Calculated properties

## Ba2InS5Sb (#36)
r2SCAN+rVV10 results
formation energy: -1.47 eV per atom

## CsTmS2 (R-3m), electrons
HSE06 results
Seebeck coefficient at 300 K (doping 1e+18 per cm³): -505 μV/K
Seebeck coefficient at 300 K (doping 1e+19 per cm³): -309 μV/K
Seebeck coefficient at 300 K (doping 1e+20 per cm³): -132 μV/K
Seebeck coefficient at 300 K (doping 1e+21 per cm³): -34 μV/K

## AlTaO4 (010)/GeS (100) heterojunction, lattice match 2
r2SCAN+rVV10 with HSE06 band edges results
valence offset (film less substrate): -2.80 eV
conduction offset (film less substrate): 0.499 eV

## O2Sc3Se2 (#12)
r2SCAN results
states at the Fermi level: 0.49 per eV per atom

## Ba6OP3 (#36)
r2SCAN+rVV10 results
electrons outside the atoms per formula unit: 0.12

## BaCo2Ga9 (#191)
r2SCAN results
states at the Fermi level per eV per atom of its element (Ba 5d): 0.15
states at the Fermi level per eV per atom of its element (Co 3d): 0.23
states at the Fermi level per eV per atom of its element (Ga 4s): 0.018
states at the Fermi level per eV per atom of its element (Ga 4p): 0.094

## Ir6RhTi (#225)
r2SCAN results
wavelength (dip in reflectance): 660 nm
reflectance (dip in reflectance): 70 %

## CoNb8Si2Te8 (#5), double counting: fixed, bands: pbesol, kelvin: 600
PBEsol+DMFT at 600 K with a fixed double counting results
magnetic ions' share of the states at the poorer edge of the gap by DMFT, taken as 0 if there is no gap or a wide band sets it: 0.00 %